First-principles data

## Ga₃In₃As₄Sb₂ (No. 156)
LDA results
remark: doubtful: it includes the strain energy of another functional's geometry
ΔEf: -0.16 eV/atom